Calculated properties

CsMgMnCl6 (space group C2, No. 5) was studied in r²SCAN+U+rVV10, where its mean atoms-in-molecules (AIM) charge on Cs equals 0.90 e, its mean atoms-in-molecules (AIM) charge on Mg equals 1.74 e, its mean atoms-in-molecules (AIM) charge on Mn equals 1.62 e and its mean atoms-in-molecules (AIM) charge on Cl equals -0.71 e.